{"formula": "HfTa3N6", "sg": "P21/m", "xc": "r2SCAN", "B0 [GPa]": 300}
{"formula": "monoclinic FeSb(PO4)2", "sg": "P2_1/m", "xc": "r2SCAN+U+rVV10", "average atomic basin volume of iron from Bader analysis [Å³]": 8.6, "average atomic basin volume of antimony from Bader analysis [Å³]": 17.1, "average atomic basin volume of phosphorus from Bader analysis [Å³]": 2.8, "average atomic basin volume of oxygen from Bader analysis [Å³]": 14.8}
{"formula": "orthorhombic NaIO2F2(010)", "sg": "Cmcm", "case": "top layer 2 O, then IF2", "xc": "r2SCAN", "E_surf [J/m²]": 0.24}
{"formula": "monoclinic strontium calcium iridium oxide Sr2CaIrO6", "sg": "P2_1/c", "xc": "r2SCAN", "remark": "without LO-TO splitting", "highest-frequency Γ mode without LO–TO splitting [1/cm]": 750}
{"formula": "hexagonal intermetallic AgZn3Al3", "sg": "P6_3/m", "xc": "r2SCAN", "plasma frequency [eV]": 7.37, "vF,rms [×10⁵ m/s]": 9.38, "λ × ρ0 [×10⁻¹⁶ Ω m²]": 9.26, "ħω_p,min [eV]": 6.76, "maximum plasma frequency [eV]": 8.46, "resistivity scaling figure of merit ρλ for the best axis [×10⁻¹⁶ Ω m²]": 7.34}
{"formula": "triclinic CsHPO3F", "sg": "P-1", "xc": "r2SCAN", "magnetization M [μ_B/atom]": 0.00}
{"formula": "tetragonal In2GeSe", "sg": "I-42d", "case": "neutral In monovacancy", "xc": "r2SCAN+rVV10", "vacancy-induced change in total magnetic moment [μ_B]": 0.00}
{"formula": "monoclinic Tl3PmSb2S6", "sg": "C2/m", "xc": "HSE06", "remark": "4f levels left out", "calculated minimum direct energy gap [eV]": 1.42, "calculated band gap including spin-orbit coupling [eV]": 1.20, "calculated minimum direct band gap with spin-orbit coupling [eV]": 1.30}
{"formula": "cubic Rb6OTe2", "sg": "Fm-3m", "case": "constrained to the Cs6OTe2 lattice", "xc": "r2SCAN+D3(BJ)-ATM", "ε(0)": 12.1}
{"formula": "orthorhombic lanthanum copper hafnium nitride LaCuHf2N4", "sg": "Cmcm", "case": "Cu-site Mg", "xc": "HSE06", "remark": "further charges may be stable", "donor level (0/+) above Ev [eV]": 1.01, "donor level (0/+) below Ec [eV]": 0.00}
{"formula": "Sr3Al2Sn4", "sg": "C2/m", "xc": "r2SCAN", "total DOS at the Fermi energy calculated with SOC [per eV per atom]": 0.08}
{"formula": "trigonal Sr2AgCdSnBi", "sg": "P3m1", "xc": "r2SCAN", "density ρ [g/cm^3]": 6.72, "E_hull (compound itself excluded from the hull) [meV per atom]": 33, "cohesive energy Ec [eV atom⁻¹]": 2.82, "N(EF) [per eV per atom]": 0.10}
{"formula": "K2Cu(SO4)Cl2", "sg": "Pnma", "xc": "r2SCAN+U", "energy above the convex hull [meV per atom]": 0.0, "density ρ [g/cm^3]": 2.67, "lab value": "density 2.678 g/cm³ (chlorothionite, calculated from cell, X-ray cell)"}
{"formula": "CaAg2TiF8", "sg": "P2/m", "xc": "r2SCAN", "energy above the convex hull [meV per atom]": 81, "cohesive energy Ec [eV atom⁻¹]": 4.56, "density ρ [g/cm^3]": 4.17}
{"formula": "tetragonal vanadium manganese carbide V7Mn5C4", "sg": "P4/mmm", "case": "double counting: fixed, bands: pbesol, kelvin: 600", "xc": "PBEsol+DMFT at 600 K with a fixed double counting, paramagnetic", "Eg (DMFT, paramagnetic) [eV]": 0.0, "DMFT quasiparticle mass enhancement m*/mb": 1.43, "γ per formula unit (DMFT) [mJ/(mol K²)]": 57.5, "largest dynamically screened local magnetic moment along a single axis in the paramagnetic phase (DMFT) [μ_B]": 0.51, "largest equal-time local moment ⟨m_z²⟩^(1/2) from dynamical mean-field theory (DMFT) [μ_B]": 2.00}
{"formula": "Nb2MnFe3", "sg": "P63/mmc", "xc": "r2SCAN+DMFT at 600 K with a fixed double counting, paramagnetic", "Eg (DMFT, paramagnetic) [eV]": 0.0, "largest equal-time local moment ⟨m_z²⟩^(1/2) from dynamical mean-field theory (DMFT) [μ_B]": 2.17, "largest dynamically screened local magnetic moment along a single axis in the paramagnetic phase (DMFT) [μ_B]": 0.61}